Ta2GaC MAX phase was studied in DFT-PBE, where its volume of the conventional unit cell equals 115.2 Å³ and its number of formula units Z equals 2.